Ca2SiS4 (space group Pnma), S on Si's site by r2SCAN with HSE06 band edges => transition level above valence band (+2/+1) 0.84 eV, transition level below conduction band (+2/+1) 3.42 eV, transition level above valence band (+1/0) 1.21 eV, transition level below conduction band (+1/0) 3.04 eV, transition level above valence band (0/-1) 2.24 eV, transition level below conduction band (0/-1) 2.01 eV
Ti3Si (space group I4/mmm), on the lattice of Ti3Ge by BEEF-vdW => lowest optical phonon at the zone centre (negative if imaginary) 171.1 cm⁻¹
Na2YMoF8 (space group P2/m) by r2SCAN+U => mean electron effective mass 11.00 electron masses
CaPdPt2O6 (space group Cmmm, orthorhombic) by r²SCAN => rms displacement along one axis at 0 K (Ca) 0.047 Å, rms displacement along one axis at 0 K (Pd) 0.031 Å, rms displacement along one axis at 0 K (Pt) 0.024 Å, rms displacement along one axis at 0 K (O) 0.049 Å
alpha-OsP4 (space group P21/c), (010) surface, 14.0 Å film by GGA-PBEsol => surface energy 1.71 J/m²
C20H36BrCuN4 (space group I-4m2, tetragonal) by r2SCAN+rVV10 => mean electron effective mass 6.00 electron masses
Ca3Mg4In4 (space group Immm) by r²SCAN => states at the Fermi level per eV per atom of its element (Ca 3d) 0.47, states at the Fermi level per eV per atom of its element (In 5s) 0.020, states at the Fermi level per eV per atom of its element (In 5p) 0.85
CdHfPd2 (space group Fm-3m, cubic) by vdW-DF2 => calculated band gap 0.00 eV